Simulation summary

Task: estimate the r²SCAN+rVV10 result for monoclinic Cs4CrSiP4 (P2/m).
Answer: cell volume (20 atoms) 660.0 Å³

Q: What does DFT (r2SCAN) give for rhombohedral TiAgB (R-3m)?
A: The cell volume (hexagonal axes) is 236.7 Å³, the number of formula units Z is 6 and the volume per atom is 13.15 Å³.

Q: What does DFT (PBEsol) give for monoclinic Sc8Sn2Se3S3 (C2/m)?
A: The cell volume (32 atoms) is 635.4 Å³ and the volume per atom is 19.86 Å³.

Q: What does DFT (r2SCAN) give for stannite-type CuMn2InSe4 (I-42m)?
A: The cell volume is 394.9 Å³ and the number of atoms in the cell is 16.